{"formula": "HfTiAsP", "sg": "P-3m1", "xc": "DFT-r2SCAN", "K_0 [GPa]": 139}